{"formula": "SiH2F2", "sg": "P41212", "xc": "r²SCAN+D4", "unit-cell volume (20 atoms) [Å³]": 273.6, "volume per atom [Å³]": 13.68}
{"formula": "CrGaF₆", "sg": "R3̄", "xc": "r²SCAN+U", "conventional cell volume (hexagonal axes, Z = 3) [Å³]": 278.6}
{"formula": "HfK₄Te₄", "sg": "P4₂/nmc", "xc": "r²SCAN+rVV10", "volume of the conventional unit cell [Å³]": 739.3, "number of atoms in the cell": 18}
{"formula": "W", "sg": "Im-3m", "xc": "DFT-r2SCAN", "cell volume [Å³]": 31.43, "number of atoms in the cell": 2}
{"formula": "LuLiTe₂", "sg": "P3̄m1", "xc": "SCAN+rVV10", "unit cell volume [Å³]": 108.8, "number of atoms in the cell": 4}
{"formula": "AlIn₇As₈", "sg": "F4̄3m", "xc": "DFT-PBEsol", "cell volume V [Å³]": 1758, "number of formula units Z": 4}
{"formula": "PtRh₂Mo", "sg": "Cmmm", "xc": "DFT-PBEsol", "unit cell volume [Å³]": 113.6, "number of atoms in the cell": 8}
{"formula": "C₈H₂₄Al₂N₂", "sg": "P2₁/c", "xc": "vdW-DF3-opt1", "cell volume V (Z = 2) [Å³]": 615.1, "volume per atom [Å³]": 8.542}
{"formula": "rammelsbergite (NiAs₂)", "sg": "Pnnm", "xc": "SevenNet-l3i5 (machine-learned potential)", "conventional cell volume [Å³]": 99.91, "number of atoms in the cell": 6, "volume per atom [Å³]": 16.65}
{"formula": "Al₂PAs", "sg": "P3m1", "xc": "PET-MAD-S 1.6 (machine-learned potential)", "volume of the unit cell [Å³]": 86.94, "number of formula units Z": 1, "volume per atom [Å³]": 21.73}
{"formula": "Mn₂BaSb₂", "sg": "I4/mmm", "xc": "BEEF-vdW", "volume of the unit cell (10 atoms) [Å³]": 283.4, "volume per atom [Å³]": 28.34}
{"formula": "Nb", "xc": "AM05", "cell volume [Å³]": 35.31, "number of atoms in the cell": 2}
{"formula": "ZnBr₂", "sg": "R3̄m", "xc": "r²SCAN+rVV10", "unit cell volume (hexagonal axes, 9 atoms) [Å³]": 224.6}
{"formula": "SnHgAg₂S₄", "sg": "I4̄2m", "xc": "HISS", "cell volume (Z = 2) [Å³]": 392.9}
{"formula": "PdLiCsH₂", "sg": "I4mm", "xc": "DFT-r2SCAN", "cell volume V (10 atoms) [Å³]": 198.0, "volume per atom [Å³]": 19.80}
{"formula": "TlCsBr₃", "sg": "Pm3̄m", "xc": "DFT-PBE", "unit-cell volume [Å³]": 201.9, "number of atoms in the cell": 5, "volume per atom [Å³]": 40.39}